We ran r2SCAN on K$_{2}$PdV$_{2}$O$_{7}$ (space group C2/c, monoclinic) and found that its magnetic moment is 0.0 μB per atom.
When Zr2MnNi3 (space group P63/mmc) is calculated with r2SCAN, the magnetic moment is 0.0 μB per atom.
We ran r2SCAN on MoCr$_{3}$Pd$_{12}$ (space group P4/mmm, tetragonal) and found that its magnetic moment is 0.0 μB per atom.
We ran LDA on Ag3Co (space group I4/mmm) (remark: not the ground state) and found that its magnetic moment is 0.4 μB per atom.